When Fe6AlSnC2 (space group P4/mmm) (P4/mmm order with 33% unlike pairs) is calculated with PBEsol+DMFT, the largest lasting moment of a d shell in the paramagnet is 0.929 μB, the largest instantaneous moment of a d shell is 1.937 μB and the mass enhancement of the quasiparticles is 2.340.
We ran PBEsol+DMFT on Sc2NiTl (space group P4/mmm) and found that its largest lasting moment of a d shell in the paramagnet is 0.074 μB, its largest instantaneous moment of a d shell is 1.013 μB and its mass enhancement of the quasiparticles is 1.101.
We ran PBEsol+DMFT on cubic InRh2Zn (space group Fm-3m) and found that its largest lasting moment of a d shell in the paramagnet is 0.047 μB, its largest instantaneous moment of a d shell is 1.114 μB and its mass enhancement of the quasiparticles is 1.145.
We ran PBEsol+DMFT on tetragonal AlFe3Mn2 (space group P4/mmm) (constrained to the Ti2Fe3Al lattice) and found that its largest lasting moment of a d shell in the paramagnet is 2.517 μB and its largest instantaneous moment of a d shell is 3.007 μB.
We ran PBEsol+DMFT on cubic CuNb3 (space group Pm-3n) and found that its largest lasting moment of a d shell in the paramagnet is 0.176 μB, its largest instantaneous moment of a d shell is 1.753 μB and its mass enhancement of the quasiparticles is 1.155.
We ran PBEsol+DMFT on a neutral Ru-site vacancy in tetragonal CoRhRu (space group I4mm) (simulation box of 27 atoms) and found that its largest lasting moment of a d shell in the paramagnet is 0.812 μB and its largest instantaneous moment of a d shell is 1.692 μB.
When tetragonal PtCo8 (space group I4/mmm) is calculated with PBEsol+DMFT, the largest lasting moment of a d shell in the paramagnet is 0.897 μB and the largest instantaneous moment of a d shell is 1.667 μB.
When CuInNO (space group Pmc21) is calculated with PBEsol+DMFT, the largest lasting moment of a d shell in the paramagnet is 0.045 μB, the largest instantaneous moment of a d shell is 0.541 μB and the mass enhancement of the quasiparticles is 1.040.
We ran PBEsol+DMFT on tetragonal Fe5Pt4Mn (space group P4/m) and found that its largest lasting moment of a d shell in the paramagnet is 3.494 μB and its largest instantaneous moment of a d shell is 3.681 μB.
When rhombohedral MnPbAgLiCl6 (space group R3) is calculated with PBEsol+DMFT, the largest lasting moment of a d shell in the paramagnet is 4.870 μB and the largest instantaneous moment of a d shell is 4.883 μB.
When tetragonal Fe2Sr2OS2Cl2 (space group I4/mmm) (uniaxial strain ε = +2% along [001]) is calculated with PBEsol+DMFT, the largest lasting moment of a d shell in the paramagnet is 3.831 μB and the largest instantaneous moment of a d shell is 3.855 μB.
We ran PBEsol+DMFT on a neutral Nb antisite on the Cr site in trigonal Cr2NbBa3O9 (space group P-3m1) (simulation box of 30 atoms) and found that its largest lasting moment of a d shell in the paramagnet is 2.881 μB and its largest instantaneous moment of a d shell is 3.037 μB.
We ran PBEsol+DMFT on Mn6O (space group P-31m) and found that its largest lasting moment of a d shell in the paramagnet is 0.618 μB, its largest instantaneous moment of a d shell is 2.164 μB and its mass enhancement of the quasiparticles is 1.823.
When Cd at the Mn position in cubic SnRhMnTi (space group F-43m) (on 1 of 8 sublattice sites) is calculated with PBEsol+DMFT (remark: doubtful: the result may owe much to the strain of another method's geometry), the largest lasting moment of a d shell in the paramagnet is 2.461 μB and the largest instantaneous moment of a d shell is 2.916 μB.
When infinite-layer SrCuO2 (space group P4/mmm) (+0.75% uniaxial strain along [100]) is calculated with PBEsol+DMFT, the largest lasting moment of a d shell in the paramagnet is 0.149 μB, the largest instantaneous moment of a d shell is 0.746 μB and the mass enhancement of the quasiparticles is 1.553.
When FePd8 (space group I4/mmm) (on the lattice of FeCo8) is calculated with PBEsol+DMFT, the largest lasting moment of a d shell in the paramagnet is 2.701 μB and the largest instantaneous moment of a d shell is 2.874 μB.
We ran PBEsol+DMFT on a neutral B interstitial in TiIrAl3 (space group Pm-3m) (30-atom cell) and found that its largest lasting moment of a d shell in the paramagnet is 0.611 μB and its largest instantaneous moment of a d shell is 1.754 μB.
When the (100) surface plane of tetragonal Co2TmB2C (space group I4/mmm) (3.5 Å thick film) is calculated with PBEsol+DMFT, the largest lasting moment of a d shell in the paramagnet is 0.328 μB, the largest instantaneous moment of a d shell is 1.451 μB and the mass enhancement of the quasiparticles is 1.539.
When tetragonal MnRb2Br4 (space group I4/mmm) is calculated with PBEsol+DMFT (remark: not the ground state), the largest lasting moment of a d shell in the paramagnet is 4.862 μB and the largest instantaneous moment of a d shell is 4.876 μB.
We ran PBEsol+DMFT on tetragonal CuNi7N2 (space group P4/mmm) (constrained to the Mn7CuN2 lattice) and found that its largest lasting moment of a d shell in the paramagnet is 0.847 μB and its largest instantaneous moment of a d shell is 1.105 μB.
We ran PBEsol+DMFT on Fe at the vanadium position (site 1 of 3) in monoclinic pentavanadium octasulfide (space group C2/m) (on 1 of 10 sublattice sites) and found that its largest lasting moment of a d shell in the paramagnet is 1.799 μB and its largest instantaneous moment of a d shell is 2.308 μB.
We ran PBEsol+DMFT on tetragonal NiPtCo2 (space group P4/mmm) and found that its largest lasting moment of a d shell in the paramagnet is 1.197 μB, its largest instantaneous moment of a d shell is 1.749 μB and its mass enhancement of the quasiparticles is 2.885.
When trigonal NiPdCo6 (space group P3m1) is calculated with PBEsol+DMFT, the largest lasting moment of a d shell in the paramagnet is 1.256 μB and the largest instantaneous moment of a d shell is 1.767 μB.
We ran PBEsol+DMFT on monoclinic W3Ta2Ti (space group P2/m) and found that its largest lasting moment of a d shell in the paramagnet is 0.213 μB, its largest instantaneous moment of a d shell is 1.604 μB and its mass enhancement of the quasiparticles is 1.069.